- amorphous Ge24Se50Te26: r2SCAN+rVV10 (remark: a learned potential made the glass; this method failed its lab check; its conductivities tend to be low) Allen-Feldman thermal conductivity at 300 K 0.126 W/(m K), thermal diffusivity at 300 K 0.105 mm²/s
- melt-quenched amorphous Ge13Sb17Te59Se11: r2SCAN+rVV10 (remark: a learned potential made the glass; this method failed its lab check; its conductivities tend to be low) Allen-Feldman thermal conductivity at 300 K 0.147 W/(m K), thermal diffusivity at 300 K 0.124 mm²/s